r2SCAN+rVV10 gives Ga5 I6 Tl1 [C2/m, #12] an electric field gradient V_zz at Tl of -1.69 ×10²¹ V/m² and an EFG asymmetry parameter η at the Tl site of 0.19.